Calculated properties

formula; space group; system; method; half the trace of the surface stress tensor (tensile positive) [N/m]
CaNiGa2; Cmcm; (010) surface, ending in Ca over 2 Ga; DFT (r2SCAN); 0.1